Computed values

compound  space group  method  result
Bi2AsS  R-3m  MS-B86bl  conventional cell volume (hexagonal axes, 12 atoms) 313.1 Å³
KRb2AsF6  Fm-3m  GGA-PBEsol  conventional cell volume (40 atoms) 745.8 Å³
Ni3PtGe2Si2  Pm  GGA-PBE  conventional cell volume 110.4 Å³; number of formula units Z 1
RuMnMg2As2  Ibam  r2SCAN meta-GGA  conventional cell volume (24 atoms) 407.8 Å³